DFT results

Compound; Symmetry; Method; Remark; Result
cubic Fe3Pd; #225; DFT (r2SCAN); -; "unit cell volume 206.1 Å³; number of formula units Z 4"
tetragonal K2TiBr6; #87; PET-OMat-S+D3(BJ) (machine-learned potential); -; "unit cell volume 547.0 Å³; number of formula units Z 2"
rhombohedral Pt2Cu2Mn; #166; PET-OMat-S (machine-learned potential); not the ground state; unit cell volume (hexagonal axes, Z = 3) 209.5 Å³
hexagonal TaZr2; #191; hybrid DFT (HSE06); -; "unit cell volume 62.61 Å³; number of atoms in the cell 3"